{"compound": "CeSb", "space_group": "Fm-3m", "method": "r2SCAN+rVV10", "nearest-neighbour bond length d(Ce–Sb) [Å]": 3.23}
{"compound": "V3MoS8", "space_group": "Cm", "system": "at T = 600 K", "method": "r2SCAN+rVV10", "cubic force at classical thermal amplitudes (% of harmonic)": 19, "100 × τ_4ph⁻¹/τ_total⁻¹ for heat-carrying modes": 7, "percentage contribution of tunneling to thermal conductivity": 2}
{"compound": "MgErCu2", "space_group": "Fm-3m", "method": "DFT-r2SCAN", "remark": "not the ground state", "formation enthalpy [eV/atom]": -0.20}
{"compound": "Ag4SnP10", "space_group": "R3m", "method": "DFT-r2SCAN", "DOS-weighted average phonon frequency ω_av [cm-1]": 240, "θ_D (from mean phonon frequency) [K]": 460, "largest gap in the phonon spectrum [cm-1]": 45, "E_ZPE [meV per atom]": 44.6, "constant-volume specific heat capacity at 298 K [J/g·K]": 0.379}
{"compound": "Mg2Sn3O8", "space_group": "P63mc", "method": "DFT-r2SCAN", "computed energy band gap [eV]": 2.89}
{"compound": "BaGa(BO3)F2", "space_group": "P63/m", "system": "Ga vacancy, in the growth that favours it most", "method": "r2SCAN with HSE06 band edges", "formation energy at the VBM for charge state -3 [eV]": 13.99}
{"compound": "Rb3FeO3", "space_group": "C2/m", "system": "at 300 K", "method": "r2SCAN+U", "frequency below which phonons contribute 50% of κ_L [cm-1]": 37, "frequency below which phonons contribute 90% of κ_L [cm-1]": 277}
{"compound": "L10 AuCu", "system": "under uniaxial strain of -1.6% in the [001] direction", "method": "DFT-r2SCAN", "lowest Γ-point phonon frequency excluding acoustic modes (imaginary reported as negative) [cm-1]": 141.2}